Calculated properties

Crystal & Symmetry & System & Functional & Remark & Result \\
\hline
LaVO3 & Pnma & (100) surface, 8.2 Å film & DFT (r2SCAN) & not the ground state & net moment 0.40 μB/atom \\
C8H12MgN2O8 & P21/c, monoclinic & - & r²SCAN+rVV10 & - & mean Bader basin volume (N) 10.5 Å³; mean Bader basin volume (H) 3.9 Å³; mean Bader basin volume (Mg) 4.6 Å³; mean Bader basin volume (C) 6.2 Å³; mean Bader basin volume (O) 15.9 Å³ \\
CaY2Se4 & Imma, orthorhombic & - & hybrid DFT (HSE06) & - & computed band gap 1.87 eV \\
ZnFe2S4 & Pmn21, orthorhombic & - & DFT (r2SCAN) & - & volume 20.7 Å³/atom \\
MnNiP2 & Pmc21, orthorhombic & - & DFT (r2SCAN) & - & states at the Fermi level 0.35 per eV per atom \\
C14H40Si6 & P-1, triclinic & - & r²SCAN+rVV10 shifted to the HSE06 gap & - & refractive index at long wavelengths 1.64; electronic permittivity 2.71; refractive index at 589 nm 1.66; birefringence at long wavelengths 0.014; birefringence at 589 nm 0.015; Abbe number 48 \\
Mg4IrGa & I4/mcm, tetragonal & - & DFT (r2SCAN) & - & field gradient Vzz (Mg) 2.47 ×10²¹ V/m²; field gradient's asymmetry (Mg) 0.72; quadrupole coupling size (Mg) 11.9 MHz; highest NQR line (Mg) 3.30 MHz; field gradient Vzz (Ga) -8.74 ×10²¹ V/m²; field gradient's asymmetry (Ga) 0.00 \\
ZnMnS2 & P3m1, trigonal & - & DFT (r2SCAN) & - & vibrational free energy (50 K) 38 meV/atom; vibrational free energy (100 K) 35 meV/atom; vibrational free energy (200 K) 18 meV/atom; vibrational free energy (600 K) -132 meV/atom; vibrational free energy (1000 K) -354 meV/atom \\
Si2N2O (010) [Cmc21] on top of YPtSb (100) [F-43m] & - & - & r²SCAN+rVV10 & - & work of separation 1.96 J/m²; shortest distance across 2.28 Å; interface dipole 1.20 eV \\
double perovskite La2ZnIrO6 & - & - & DFT (r2SCAN) & - & energy of formation -2.49 eV/atom \\
Sc3FeGe3 & C2/m & - & DFT (r2SCAN) & - & states at the Fermi level per eV per atom of its element (Sc 3d) 0.57; states at the Fermi level per eV per atom of its element (Fe 3d) 0.73; states at the Fermi level per eV per atom of its element (Ge 4s) 0.009; states at the Fermi level per eV per atom of its element (Ge 4p) 0.15 \\
Cs2K2TeO5 & P42/mnm & - & DFT (r2SCAN) & - & density 4.52 g/cm³; energy above competing phases -40 meV/atom; cohesive energy 3.56 eV/atom \\
Ca3Cu5O8 & P4/mmm & - & r²SCAN+U & the magnetic order is undecided & largest atomic moment 0.67 μB; magnetisation 0.06 T; lead of parallel spins over the best other order -129.6 meV per magnetic atom \\
ScTi9N9 & P-1 & - & DFT (r2SCAN) & - & bulk modulus 259 GPa \\
La3WO6(BO3) & P63 & - & DFT (r2SCAN) & - & strongest Raman line 799 cm-1; strongest Raman line percent of area 19; strongest Raman line efficiency 130 ×10⁻⁹ per cm per sr; total Raman efficiency 670 ×10⁻⁹ per cm per sr; mean electronic permittivity 4.21 \\
CaPtAs & P-6m2 & (11-20) surface, 4.2 Å film & DFT (LDA) & - & work function 4.04 eV \\
NbRuPdPt & Pmmm, orthorhombic & - & DFT (r2SCAN) & - & quadrupole coupling size (Ru) 48.2 MHz; highest NQR line (Ru) 13.6 MHz; field gradient Vzz (Pd) -3.19 ×10²¹ V/m²; field gradient's asymmetry (Pd) 0.06; quadrupole coupling size (Pd) 51.0 MHz; highest NQR line (Pd) 15.3 MHz \\
Co2IrO6 & P42/mnm, tetragonal & - & r²SCAN+U & - & field gradient Vzz (Co) -2.14 ×10²¹ V/m²; quadrupole coupling size (Co) 21.7 MHz; highest NQR line (Co) 4.63 MHz \\
Ge5SbTe7 & Cm & - & r²SCAN+rVV10 & - & states at the Fermi level per eV per atom of its element (Ge 4s) 0.21; states at the Fermi level per eV per atom of its element (Ge 4p) 0.10; states at the Fermi level per eV per atom of its element (Sb 5s) 0.032; states at the Fermi level per eV per atom of its element (Sb 5p) 0.13; states at the Fermi level per eV per atom of its element (Te 5s) 0.011; states at the Fermi level per eV per atom of its element (Te 5p) 0.50 \\
monoclinic MnSb2S4 & C2/m, monoclinic & temp. 300 K & r²SCAN+rVV10 & - & lattice thermal conductivity (b) 3.6 W/(m K) \\
Rb2Cu3RhF12 & R-3m, rhombohedral & - & r²SCAN+U & - & energy above hull 21 meV/atom; density 4.10 g/cm³ \\
Ca2Mg3Pd2 & C2/m, monoclinic & (001) in-plane biaxial strain of -1% & DFT-PBEsol & - & lowest optical phonon at the zone centre (negative if imaginary) 76.69 cm⁻¹ \\
TiTaRuNi3 & R3m & - & hybrid DFT (HSE06) & - & computed band gap 0.00 eV \\
Cd2ZnSe3 & Imm2, orthorhombic & Li at the Cd position (Li_Cd), defect formation energy minimized over growth conditions & r²SCAN+rVV10 with HSE06 band edges & further charges may be stable & formation energy with Fermi level in mid gap 0.27 eV \\